First-principles data

ZrTi3Se8, neutral Se vacancy (next to 2 Ti and 1 Zr) in a sheet, 36-atom cell, from the pure elements by r2SCAN meta-GGA -> formation energy 1.80 eV
CaZrN<sub>2</sub> (space group #166), neutral hydrogen interstitial, 28-atom cell, from the pure elements by vdW-DF2 (remark: doubtful: it includes the strain energy of another functional's geometry) -> formation energy 1.15 eV
ordered Ga<sub>0.6</sub>Al<sub>0.4</sub>As<sub>0.6</sub>Sb<sub>0.4</sub> (space group #44), neutral arsenic vacancy (next to 4 Al), 30-atom cell, from the pure elements by r2SCAN meta-GGA -> formation energy 4.30 eV
Cu2TiTe3 (space group C2/m), neutral Ti vacancy, Ti-rich by r2SCAN meta-GGA -> formation energy 3.52 eV